Calculated properties

## Bi2TlCl7 [P-1, triclinic]
r2SCAN+rVV10 results
single-particle level of the hole polaron measured from the VBM: 1.96 eV
self-trapped hole (STH) binding energy: 0.66 eV
hole polaron hopping barrier: 0.39 eV

## strontium hydrogen selenite [P-1, triclinic]
r2SCAN+rVV10 results
single-particle level of the hole polaron measured from the VBM: 2.79 eV
self-trapped hole (STH) binding energy: 1.05 eV